Computed values

CdZnBaO3 (space group Imm2) was studied in HSE (remark: doubtful: it includes the strain energy of another functional's geometry), where its mixing enthalpy with respect to Immm BaZn2O3 and Immm BaCd2O3 equals 22.33 meV per atom.